Computed values

TlSn2Te3 in P-3m1 | r²SCAN+rVV10 | modulus of elasticity in shear 15 GPa | Young's modulus (Y) 39 GPa
BaNi2In2 in C2/m, No. 12 | r²SCAN | modulus of elasticity in shear 25.0 GPa | Young's modulus (Y) 64.2 GPa | Poisson's ratio 0.28 | density 7.07 g cm⁻³ | incompressibility K 43.7 GPa | universal anisotropy index A^U 1.2